First-principles data

hexagonal lanthanum bromide in P63/m by r2SCAN+rVV10 => volume of the conventional unit cell (Z = 2) 248.1 Å³
Sn6BiAs3 in R-3m by r2SCAN+D3(BJ) => volume of the conventional unit cell (hexagonal axes, Z = 3) 951.1 Å³
ZrPt3S8 in P-3m1 by HSE06+D3(BJ) => volume of the conventional unit cell (Z = 1) 224.7 Å³
tetragonal Nb5Ge3 by DFT-r2SCAN => volume of the conventional unit cell 533.4 Å³, number of atoms in the cell 32